Simulation summary

compound  space group  method  result  observed
Nb14MoPd  P4/mmm  r2SCAN meta-GGA  ΔE_hull 3 meV atom⁻¹; atomisation energy per atom 6.31 eV atom⁻¹; electronic density of states at the Fermi level N(EF) 0.91 per eV per atom; band-structure Sommerfeld coefficient γ_band 34.2 mJ/(mol K²); crystallographic density Dx 8.87 g/cm³  -
Sr2Mn2CmO7  I4mm  r2SCAN+U  ΔE_hull 6 meV atom⁻¹; electronic density of states at the Fermi level N(EF) 0.08 per eV per atom; band-structure Sommerfeld coefficient γ_band 0.23 ×10⁻⁴ k_B/K per atom; crystallographic density Dx 7.24 g/cm³; total magnetic moment 0.00 μB per formula unit; formation enthalpy with spin-orbit coupling -2.792 eV atom⁻¹  -
LaZrTi  P4/nmm  r2SCAN meta-GGA  ΔE_hull 115 meV atom⁻¹; atomisation energy per atom 4.65 eV atom⁻¹; electronic density of states at the Fermi level N(EF) 1.10 per eV per atom; band-structure Sommerfeld coefficient γ_band 7.77 mJ/(mol K²); crystallographic density Dx 6.14 g/cm³  -
LaGa2  I4_1/amd  r2SCAN meta-GGA  ΔE_hull 23 meV atom⁻¹; atomisation energy per atom 4.00 eV atom⁻¹; electronic density of states at the Fermi level N(EF) 0.57 per eV per atom; band-structure Sommerfeld coefficient γ_band 4.05 mJ/(mol K²); crystallographic density Dx 6.48 g/cm³  LaGa2 (P6/mmm): Sommerfeld coefficient = 5.1 mJ/(mol K²) (specific heat)
YAgAu4Al2  R-3m  r2SCAN meta-GGA  ΔE_hull 95 meV atom⁻¹; atomisation energy per atom 3.97 eV atom⁻¹; electronic density of states at the Fermi level N(EF) 0.35 per eV per atom; band-structure Sommerfeld coefficient γ_band 6.56 mJ/(mol K²); crystallographic density Dx 11.39 g/cm³; formation enthalpy with spin-orbit coupling -0.501 eV atom⁻¹  -
YCu2In3  P6/mmm  r2SCAN meta-GGA  ΔE_hull 150 meV atom⁻¹; atomisation energy per atom 3.39 eV atom⁻¹; electronic density of states at the Fermi level N(EF) 0.33 per eV per atom; band-structure Sommerfeld coefficient γ_band 4.62 mJ/(mol K²); crystallographic density Dx 7.60 g/cm³  -
ScAsSe  I4/mmm  r2SCAN meta-GGA  ΔE_hull 90 meV atom⁻¹; atomisation energy per atom 4.50 eV atom⁻¹; electronic density of states at the Fermi level N(EF) 0.10 per eV per atom; band-structure Sommerfeld coefficient γ_band 0.72 mJ/(mol K²); crystallographic density Dx 5.59 g/cm³  -
Ni4Sb3As  P-6m2  r2SCAN meta-GGA  ΔE_hull 29 meV atom⁻¹; atomisation energy per atom 3.88 eV atom⁻¹; electronic density of states at the Fermi level N(EF) 0.47 per eV per atom; band-structure Sommerfeld coefficient γ_band 8.80 mJ/(mol K²); crystallographic density Dx 8.53 g/cm³; formation enthalpy with spin-orbit coupling -0.234 eV atom⁻¹  -
ErCuAs2  P4/nmm  r2SCAN meta-GGA  ΔE_hull 0.0 meV atom⁻¹; electronic density of states at the Fermi level N(EF) 0.19 per eV per atom; band-structure Sommerfeld coefficient γ_band 1.80 mJ/(mol K²); crystallographic density Dx 8.66 g/cm³  -
Hf3Fe  Immm  r2SCAN meta-GGA  ΔE_hull 96 meV atom⁻¹; atomisation energy per atom 5.94 eV atom⁻¹; electronic density of states at the Fermi level N(EF) 0.66 per eV per atom; band-structure Sommerfeld coefficient γ_band 6.20 mJ/(mol K²); crystallographic density Dx 12.9 g/cm³; formation enthalpy with spin-orbit coupling -0.008 eV atom⁻¹  -
HoB12  Fm-3m  r2SCAN meta-GGA  ΔE_hull 0.0 meV atom⁻¹; electronic density of states at the Fermi level N(EF) 0.07 per eV per atom; band-structure Sommerfeld coefficient γ_band 2.2 mJ/(mol K²); crystallographic density Dx 4.69 g/cm³  density = 4.67 g/cm³ (cubic, theoretical density)
PdCu3Zn4  I4/mmm  r2SCAN meta-GGA  ΔE_hull 11 meV atom⁻¹; atomisation energy per atom 2.93 eV atom⁻¹; electronic density of states at the Fermi level N(EF) 0.24 per eV per atom; band-structure Sommerfeld coefficient γ_band 4.56 mJ/(mol K²); crystallographic density Dx 9.00 g/cm³  -
TiNb4Ge3  I4/mcm  r2SCAN meta-GGA  ΔE_hull 31 meV atom⁻¹; atomisation energy per atom 5.84 eV atom⁻¹; electronic density of states at the Fermi level N(EF) 0.61 per eV per atom; band-structure Sommerfeld coefficient γ_band 11.44 mJ/(mol K²); crystallographic density Dx 8.07 g/cm³  -
La4IrPt  C2/m  r2SCAN meta-GGA  ΔE_hull 22 meV atom⁻¹; atomisation energy per atom 5.53 eV atom⁻¹; electronic density of states at the Fermi level N(EF) 0.94 per eV per atom; band-structure Sommerfeld coefficient γ_band 13.32 mJ/(mol K²); crystallographic density Dx 8.16 g/cm³; formation enthalpy with spin-orbit coupling -0.762 eV atom⁻¹  -
Y2FeCo2  Immm  r2SCAN meta-GGA  ΔE_hull 56 meV atom⁻¹; atomisation energy per atom 4.55 eV atom⁻¹; electronic density of states at the Fermi level N(EF) 0.65 per eV per atom; band-structure Sommerfeld coefficient γ_band 7.65 mJ/(mol K²); crystallographic density Dx 6.46 g/cm³  -
SrCuCrTe3  Cmcm  r2SCAN+rVV10  ΔE_hull 86 meV atom⁻¹; atomisation energy per atom 3.71 eV atom⁻¹; electronic density of states at the Fermi level N(EF) 0.17 per eV per atom; band-structure Sommerfeld coefficient γ_band 2.40 mJ/(mol K²); crystallographic density Dx 6.29 g/cm³; formation enthalpy with spin-orbit coupling -0.817 eV atom⁻¹  -
HfNbMo4  Cmmm  r2SCAN meta-GGA  ΔE_hull 30 meV atom⁻¹; atomisation energy per atom 6.00 eV atom⁻¹; electronic density of states at the Fermi level N(EF) 0.48 per eV per atom; band-structure Sommerfeld coefficient γ_band 6.72 mJ/(mol K²); crystallographic density Dx 10.81 g/cm³; formation enthalpy with spin-orbit coupling -0.113 eV atom⁻¹  -
Ni4Cu2Zn  C2/m  r2SCAN meta-GGA  ΔE_hull 48 meV atom⁻¹; atomisation energy per atom 4.01 eV atom⁻¹; electronic density of states at the Fermi level N(EF) 0.72 per eV per atom; band-structure Sommerfeld coefficient γ_band 11.90 mJ/(mol K²); crystallographic density Dx 9.19 g/cm³  -
CaY4S4  C2/m  r2SCAN meta-GGA  ΔE_hull 38 meV atom⁻¹; atomisation energy per atom 5.40 eV atom⁻¹; electronic density of states at the Fermi level N(EF) 0.53 per eV per atom; band-structure Sommerfeld coefficient γ_band 11.16 mJ/(mol K²); crystallographic density Dx 4.17 g/cm³  -
Cu6Ga6Sn  Immm  r2SCAN meta-GGA  ΔE_hull 98 meV atom⁻¹; atomisation energy per atom 3.37 eV atom⁻¹; electronic density of states at the Fermi level N(EF) 0.30 per eV per atom; band-structure Sommerfeld coefficient γ_band 9.2 mJ/(mol K²); crystallographic density Dx 8.02 g/cm³; formation enthalpy with spin-orbit coupling -0.007 eV atom⁻¹  -
Ca2Mn2Si2C  I4/mmm  r2SCAN+rVV10  ΔE_hull 121 meV atom⁻¹; atomisation energy per atom 4.44 eV atom⁻¹; electronic density of states at the Fermi level N(EF) 0.33 per eV per atom; band-structure Sommerfeld coefficient γ_band 5.46 mJ/(mol K²); crystallographic density Dx 3.53 g/cm³  -
CuGa3  Immm  r2SCAN meta-GGA  ΔE_hull 41 meV atom⁻¹; atomisation energy per atom 3.14 eV atom⁻¹; electronic density of states at the Fermi level N(EF) 0.32 per eV per atom; band-structure Sommerfeld coefficient γ_band 3.04 mJ/(mol K²); crystallographic density Dx 6.80 g/cm³  -
MgMnAlS4  Imma  r2SCAN meta-GGA  ΔE_hull 42 meV atom⁻¹; atomisation energy per atom 4.13 eV atom⁻¹; electronic density of states at the Fermi level N(EF) 0.22 per eV per atom; band-structure Sommerfeld coefficient γ_band 3.57 mJ/(mol K²); crystallographic density Dx 2.91 g/cm³  -
SrYCu2  P4/mmm  r2SCAN meta-GGA  ΔE_hull 110 meV atom⁻¹; atomisation energy per atom 3.50 eV atom⁻¹; electronic density of states at the Fermi level N(EF) 0.90 per eV per atom; band-structure Sommerfeld coefficient γ_band 8.48 mJ/(mol K²); crystallographic density Dx 5.33 g/cm³  -